First-principles data

PrAlGe2 in P-3m1 / DFT-r2SCAN (remark: 4f moments left out) / total spin moment: 0.00 μB/formula unit
Rb2NaCr3F12 in R-3m / PBE+U (remark: another spin order may be lower) / total spin moment: 9.0 μB/formula unit
Cs5Np2F12 in P-1 / r²SCAN+U / total spin moment: 7.00 μB/formula unit
Ag3Al5 in Cm / r²SCAN+rVV10 / total spin moment: 0.00 μB/formula unit
MoZnGa2Al12Sb16 in I-42m / r²SCAN+rVV10 (remark: the magnetic order is undecided) / total spin moment: 2.00 μB/formula unit
HfMnAu4 in P4/mmm / r²SCAN+SOC / total spin moment: 4.19 μB/formula unit
BaGaGeH in P3m1 / DFT-r2SCAN / total spin moment: 0.00 μB/formula unit
Rb2LiCrI6 in P-3m1 / mBJ (remark: other calculations of this phase find no net moment) / total spin moment: 3.0 μB/formula unit
BaNi2Si2O7 in I4/mmm / r²SCAN+rVV10 (remark: not the ground state) / total spin moment: 4.00 μB/formula unit
Ca2AlSbO6 in R3 / DFT-r2SCAN / total spin moment: 0.00 μB/formula unit
Ca2AuN in R-3m / DFT-r2SCAN / total spin moment: 0.00 μB/formula unit
Ba2InO in Cmcm / rev-vdW-DF2 / total spin moment: 0.00 μB/formula unit